Calculated properties

Q: What does DFT-HSE06 give for a Ca2LaIr(110) slab in Pnma (8.9 Å film)?
A: The electron work function is 2.76 eV.

Task: estimate the DFT-r2SCAN result for a Sr3Ag2Al7(0001) slab in R-3m (terminated by half a layer of Al over Sr).
Answer: electron work function 2.48 eV

Task: estimate the DFT-r2SCAN result for a Sc2ZrZnN(100) slab in P4/mmm (terminated by ScZn over ScZrN).
Answer: electron work function 2.89 eV

Q: What does DFT-r2SCAN give for an Y2Ir3Si5(110) slab in Ibam (terminated by half a layer of Y over Si)?
A: The electron work function is 3.93 eV.

Q: What does DFT-r2SCAN give for a LaNi4Rh(110) slab in Cmmm (terminated by half a layer of LaNi over Ni)?
A: The electron work function is 2.77 eV.

Q: What does DFT-r2SCAN give for a Nb3WOs(11-26) slab in R-3m?
A: The electron work function is 3.93 eV.

Task: estimate the DFT-r2SCAN result for a ScTaRu2(101) slab in P4/mmm (terminated by half a layer of Sc over Ru).
Answer: electron work function 3.69 eV

Task: estimate the DFT-r2SCAN result for an YZnGe(0001) slab in P63/mmc (terminated by Y over Zn).
Answer: electron work function 3.46 eV

Q: What does DFT-r2SCAN give for the (110) surface of V2NiRh3 in Cmmm (ending in Rh over V, Rh and V)?
A: The electron work function is 4.34 eV.

Task: estimate the DFT-r2SCAN result for a Ti2CuBe3(10-10) slab in P63/mmc.
Answer: electron work function 3.63 eV

Q: What does DFT-r2SCAN give for an Y2MgFeC(100) slab in P4/mmm (terminated by YFeC over YMg)?
A: The electron work function is 2.97 eV.

Task: estimate the DFT-r2SCAN result for the (100) surface of Sc4AsSe3 in I4/mmm.
Answer: electron work function 3.05 eV

Q: What does DFT-r2SCAN give for a LaAlSi2(10-11) slab in P-3m1 (terminated by Si over Al)?
A: The electron work function is 3.63 eV.

Task: estimate the DFT-r2SCAN result for the (100) surface of La4MgCo in F-43m (ending in 2 Mg over La).
Answer: electron work function 3.17 eV

Task: estimate the DFT-r2SCAN result for a Mg2In3(10-11) slab in R-3m (11.5 Å film).
Answer: electron work function 3.78 eV

Task: estimate the DFT-PBEsol result for a (010) film of InPd4Sb3 (about 11 Å thick (on the ordered crystal's own axes), with As for the outermost Sb).
Answer: electron work function 4.91 eV